{"formula": "BCoInRh2", "sg": "P4/mmm", "xc": "DFT-r2SCAN", "mean Bader charge (Co) [e]": 0.25, "mean Bader charge (Rh) [e]": -0.42, "mean Bader charge (In) [e]": 0.76, "mean Bader charge (B) [e]": -0.16}